First-principles data

Q: What does DFT-PBEsol give for Mg3Zn4STe6 [R3m, #160]?
A: The ΔHf is -0.63 eV per atom.

Q: What does DFT-r2SCAN give for a random alloy of La3Ir0.125Ta0.875O7 [Cmcm] (remark: The cell didn't keep the structure that is given, since the atoms of one kind of site moved 0.14 Å together, so its values are those of a distorted form)?
A: The ΔHf is -3.55 eV per atom.

Task: estimate the DFT-PBEsol result for MgCu2SiS2TeSe [Cc].
Answer: ΔHf -0.41 eV per atom

Q: What does DFT-r2SCAN give for Nb2VSb [P42/mmc, #131]?
A: The ΔHf is -0.27 eV per atom.

Task: estimate the r²SCAN+U result for CsBaCrF6 [Imma, #74].
Answer: ΔHf -3.46 eV per atom

Q: What does DFT-r2SCAN give for BaAu3Al2 [Cmcm, #63]?
A: The ΔHf is -0.72 eV per atom.

Task: estimate the DFT-r2SCAN result for CoNiPt4 [P4/mmm].
Answer: ΔHf -0.14 eV per atom

Task: estimate the DFT-PBEsol result for MgAgNiAl [F-43m, #216].
Answer: ΔHf -0.25 eV per atom